First-principles data

r2SCAN+rVV10 run on barium scandium antimonide (BaScSb) in I4/mmm finished: E_hull = 52 meV/atom, energy of cohesion = 4.07 eV per atom, N(EF) = 0.64 per eV per atom, bare Sommerfeld coefficient = 4.53 mJ/(mol K²), volumetric mass density = 5.16 g/cm³, E_form (SOC) = -0.988 eV per atom
r²SCAN run on Sc₈Co₂Sn intermetallic in C2/m finished: E_hull = 85 meV/atom, energy of cohesion = 4.30 eV per atom, N(EF) = 0.73 per eV per atom, bare Sommerfeld coefficient = 18.9 mJ/(mol K²), volumetric mass density = 4.19 g/cm³, E_form (SOC) = -0.213 eV per atom
r²SCAN run on BaMg5 in F-43m finished: E_hull = 88 meV/atom, energy of cohesion = 1.75 eV per atom, N(EF) = 0.63 per eV per atom, bare Sommerfeld coefficient = 8.88 mJ/(mol K²), volumetric mass density = 2.50 g/cm³
r²SCAN run on Y3MgZn4 in R-3m finished: E_hull = 35 meV/atom, energy of cohesion = 2.84 eV per atom, N(EF) = 0.53 per eV per atom, bare Sommerfeld coefficient = 10.08 mJ/(mol K²), volumetric mass density = 5.37 g/cm³
r²SCAN run on SrRhGa₂ intermetallic in Pnma finished: E_hull = 58 meV/atom, energy of cohesion = 3.88 eV per atom, N(EF) = 0.26 per eV per atom, bare Sommerfeld coefficient = 2.48 mJ/(mol K²), volumetric mass density = 6.80 g/cm³
r²SCAN run on SrCa₂Zn₃ intermetallic in P4/mmm finished: E_hull = 42 meV/atom, energy of cohesion = 1.93 eV per atom, N(EF) = 0.68 per eV per atom, bare Sommerfeld coefficient = 9.66 mJ/(mol K²), volumetric mass density = 3.88 g/cm³
r²SCAN run on cobalt germanide (Co₃Ge) in Fm3̄m finished: E_hull = 34 meV/atom, energy of cohesion = 4.53 eV per atom, N(EF) = 0.74 per eV per atom, bare Sommerfeld coefficient = 6.96 mJ/(mol K²), volumetric mass density = 9.18 g/cm³
r²SCAN run on Ba₃Ni₄Ga₄ intermetallic in I4̄3m finished: E_hull = 78 meV/atom, energy of cohesion = 3.59 eV per atom, N(EF) = 0.73 per eV per atom, bare Sommerfeld coefficient = 18.9 mJ/(mol K²), volumetric mass density = 6.67 g/cm³